First-principles data

compound; space group; functional; result
monoclinic Sr2PH; P21/c, no. 14; r²SCAN; "electrons per atom (filled shells, P 3p) 5.0; band centre from the valence band top (filled shells, P 3p) -0.79 eV; electrons per atom (filled shells, H 1s) 1.6; band centre from the valence band top (filled shells, H 1s) -2.96 eV"
LaMgIn2Al; I-4m2; r²SCAN; "electrons per atom (filled shells, La 5d) 2.2; band centre from the Fermi level (filled shells, La 5d) -2.05 eV; electrons per atom (filled shells, La 4f) 0.1; band centre from the Fermi level (filled shells, La 4f) -1.33 eV; electrons per atom (filled shells, In 5s) 1.1; band centre from the Fermi level (filled shells, In 5s) -6.49 eV"
tetragonal titanium germanide Ti3Ge2; P4/mbm, no. 127; r²SCAN; "electrons per atom (filled shells, Ti 3d) 3.0; band centre from the Fermi level (filled shells, Ti 3d) -1.48 eV; electrons per atom (filled shells, Ge 4s) 1.3; band centre from the Fermi level (filled shells, Ge 4s) -9.24 eV; electrons per atom (filled shells, Ge 4p) 3.1; band centre from the Fermi level (filled shells, Ge 4p) -3.26 eV"
triclinic Ti3Nb4V2 intermetallic; P-1, no. 2; r²SCAN; "electrons per atom (filled shells, Ti 3d) 2.9; band centre from the Fermi level (filled shells, Ti 3d) -1.25 eV; electrons per atom (filled shells, Nb 4d) 4.4; band centre from the Fermi level (filled shells, Nb 4d) -1.71 eV; electrons per atom (filled shells, V 3d) 3.8; band centre from the Fermi level (filled shells, V 3d) -1.36 eV"
UCoGa; P-62m; r²SCAN; "electrons per atom (filled shells, Ga 4s) 1.0; band centre from the Fermi level (filled shells, Ga 4s) -6.67 eV; electrons per atom (filled shells, Ga 4p) 2.0; band centre from the Fermi level (filled shells, Ga 4p) -2.80 eV"
ErCrO4(OH); P21/c; r²SCAN; "electrons per atom (filled shells, Er 5d) 1.1; band centre from the valence band top (filled shells, Er 5d) -2.97 eV; electrons per atom (filled shells, Cr 3d) 3.9; band centre from the valence band top (filled shells, Cr 3d) -3.81 eV; electrons per atom (filled shells, O 2p) 4.7; band centre from the valence band top (filled shells, O 2p) -2.25 eV"
C14H4N4F6; P-1; r2SCAN+rVV10; "electrons per atom (filled shells, C 2p) 2.4; band centre from the valence band top (filled shells, C 2p) -5.19 eV; electrons per atom (filled shells, H 1s) 0.7; band centre from the valence band top (filled shells, H 1s) -5.39 eV; electrons per atom (filled shells, N 2p) 3.5; band centre from the valence band top (filled shells, N 2p) -3.35 eV"
cubic francium lithium plutonium iodide Fr2LiPuI6; Fm-3m, no. 225; r2SCAN+U; "electrons per atom (filled shells, Pu 6d) 2.1; electrons per atom (filled shells, Pu 5f) 5.3; band centre from the valence band top (filled shells, Pu 5f) -0.76 eV; electrons per atom (filled shells, I 5p) 5.5; band centre from the valence band top (filled shells, I 5p) -1.34 eV"
NiTi2O2(PO4)2; P21/c; r2SCAN+U; "electrons per atom (filled shells, Ni 3d) 8.2; band centre from the valence band top (filled shells, Ni 3d) -2.22 eV; electrons per atom (filled shells, Ti 3d) 1.9; band centre from the valence band top (filled shells, Ti 3d) -3.32 eV; electrons per atom (filled shells, P 3p) 1.0; band centre from the valence band top (filled shells, P 3p) -5.56 eV"
Ca3CuGa3Si2; P-62m; r²SCAN; "electrons per atom (filled shells, Si 3p) 3.5; band centre from the Fermi level (filled shells, Si 3p) -2.31 eV"
BiCrSbO6; P42nm; r2SCAN+U; "electrons per atom (filled shells, Bi 6s) 1.5; band centre from the valence band top (filled shells, Bi 6s) -8.70 eV; electrons per atom (filled shells, Bi 6p) 1.2; band centre from the valence band top (filled shells, Bi 6p) -5.22 eV; electrons per atom (filled shells, Cr 3d) 4.0; band centre from the valence band top (filled shells, Cr 3d) -2.81 eV"
C26H29NO6; P1; r2SCAN+rVV10; "electrons per atom (filled shells, C 2p) 2.8; band centre from the valence band top (filled shells, C 2p) -5.34 eV; electrons per atom (filled shells, H 1s) 0.6; band centre from the valence band top (filled shells, H 1s) -6.06 eV; electrons per atom (filled shells, O 2p) 4.7; band centre from the valence band top (filled shells, O 2p) -4.21 eV"
monoclinic Sr5PdPt intermetallic; P21/m, no. 11; r²SCAN; "electrons per atom (filled shells, Pd 4d) 9.7; band centre from the Fermi level (filled shells, Pd 4d) -2.68 eV; electrons per atom (filled shells, Pt 5d) 9.6; band centre from the Fermi level (filled shells, Pt 5d) -2.87 eV"
monoclinic sodium erbium chloride Na3ErCl6; P21/c, no. 14; r2SCAN+rVV10; "electrons per atom (filled shells, Er 5d) 1.7; electrons per atom (filled shells, Cl 3p) 5.6; band centre from the valence band top (filled shells, Cl 3p) -1.09 eV"
tetragonal ordered Hf0.5Ti0.5Zn; P4/mmm, no. 123; r²SCAN; "electrons per atom (filled shells, Hf 5d) 3.7; band centre from the Fermi level (filled shells, Hf 5d) -2.00 eV; electrons per atom (filled shells, Ti 3d) 3.1; band centre from the Fermi level (filled shells, Ti 3d) -1.48 eV; electrons per atom (filled shells, Zn 3d) 9.9; band centre from the Fermi level (filled shells, Zn 3d) -7.29 eV"
C10H8N4O3S; P21; r2SCAN+rVV10; "electrons per atom (filled shells, N 2p) 3.5; band centre from the valence band top (filled shells, N 2p) -5.05 eV; electrons per atom (filled shells, S 3p) 1.7; band centre from the valence band top (filled shells, S 3p) -6.99 eV"